Simulation summary

* parascandolaite (KMgF3), holes: HSE06 with spin–orbit coupling Seebeck coefficient at 600 K (doping 1e+18 per cm³) 867 μV/K, Seebeck coefficient at 600 K (doping 1e+19 per cm³) 669 μV/K, Seebeck coefficient at 600 K (doping 1e+20 per cm³) 471 μV/K, Seebeck coefficient at 600 K (doping 1e+21 per cm³) 273 μV/K
* TiV2C2 in Immm: r2SCAN rms displacement at 298 K (C, a) 0.056 Å, rms displacement at 298 K (C, b) 0.057 Å, rms displacement at 298 K (C, c) 0.060 Å